DFT results

## LaTh3Cr8Si8 (space group P4/mmm)
DFT (PBEsol) results
rigidity modulus: 56 GPa
modulus of elasticity: 147 GPa

## Rb2(OH)Br (space group P2_1/m)
r2SCAN with spin–orbit coupling results
VB spin splitting: 0.00 meV
α (VB spin splitting): 0.00 eV Å
spin-splitting energy ΔE (CB): 0.00 meV
conduction-band spin-splitting constant α: 0.00 eV Å